formula	space group	experimental value	theory	result
Ac2ZnHfO6	I4/m	-	hybrid DFT (HSE06)	calculated direct band gap 5.31 eV
Rb₂PdO₂	Immm	-	hybrid DFT (HSE06)	calculated direct band gap 3.28 eV
BaZnO₂	P3₂21	-	hybrid DFT (HSE06)	calculated direct band gap 4.00 eV
In₃Sn₄P₃S₄	R3m	-	hybrid DFT (HSE06)	calculated direct band gap 0.74 eV; calculated fundamental gap including spin–orbit effects 0.69 eV
Cs₂(OH)₂·H₂O	C2	-	hybrid DFT (HSE06)	calculated direct band gap 5.49 eV
CsAsO₂	Ama2	-	hybrid DFT (HSE06)	calculated direct band gap 5.04 eV
Ra₂SrTeF₄	P4/mmm	-	r2SCANh	calculated direct band gap 3.30 eV; D_calc 6.43 g/cm^3; ΔE vs. competing phases 28 meV atom⁻¹
Sr₂HfGeO₆	C2/m	-	HSE06+D3	calculated direct band gap 6.64 eV; D_calc 7.24 g/cm^3
KZn3InO5	P21/m	-	hybrid DFT (HSE06)	calculated direct band gap 2.66 eV
SrZn₂Ge₂O₇	C2/c	-	DFT (r2SCAN)	calculated direct band gap 3.35 eV
Li₃Ge₂Cl₇	P1	-	r2SCAN+rVV10	calculated direct band gap 4.11 eV
RbAcZr₂O₆	Pmn2₁	-	hybrid DFT (HSE06)	calculated direct band gap 4.97 eV
NiHfS₂	P3m1	-	hybrid DFT (HSE06)	calculated direct band gap 1.21 eV
AgSbTeO₆	P312	-	hybrid DFT (HSE06)	calculated direct band gap 2.50 eV
K4HgP2	R-3m	-	hybrid DFT (HSE06)	calculated direct band gap 1.77 eV
AgAuF₅	Imma	-	DFT (r2SCAN)	calculated direct band gap 0.80 eV
BiCuBr	R-3m	-	hybrid DFT (HSE06)	calculated direct band gap 0.68 eV
Li₃Cr₃Te₄I₄	R3m	-	DFT (r2SCAN)	calculated direct band gap 0.59 eV
BeInAlTe₄	I-4	-	HSEsol	calculated direct band gap 1.90 eV; D_calc 5.31 g/cm^3
ZnB₂P₂S	Cc	-	r2SCANh	calculated direct band gap 2.86 eV; D_calc 3.60 g/cm^3
Na₅(CN₂)₂(N₃)	I4/mmm	-	hybrid DFT (HSE06)	calculated direct band gap 4.07 eV
LaScS₃	Pnma	-	hybrid DFT (HSE06)	calculated direct band gap 2.79 eV
Zn₃In₂Se₆	R3	-	hybrid DFT (HSE06)	calculated direct band gap 1.89 eV
LiCd₂InSe₄	I-42m	-	r2SCAN+rVV10	calculated direct band gap 1.62 eV
LiBeGe₂P	P3m1	-	hybrid DFT (HSE06)	calculated direct band gap 1.36 eV
CsLaSe₂	R-3m	-	hybrid DFT (HSE06)	calculated direct band gap 3.28 eV
Rb₂NaSbF₆	Fm-3m	-	hybrid DFT (HSE06)	calculated direct band gap 5.51 eV
K₂Be₂O₃	I2₁3	-	hybrid DFT (HSE06)	calculated direct band gap 4.34 eV
BaCa₂Br₆	P-31m	-	DFT (PBE)	calculated direct band gap 4.71 eV
Hg(CN)2	I-42d	-	hybrid DFT (HSE06)	calculated direct band gap 6.22 eV
AcCl₂F	P6₃/mmc	-	DFT (r2SCAN)	calculated direct band gap 5.50 eV
Bi₂O₃	Pccn	Bi2O3 (β, tetragonal, P-421c): band gap = 2.58 eV	DFT (PBE)	calculated direct band gap 2.22 eV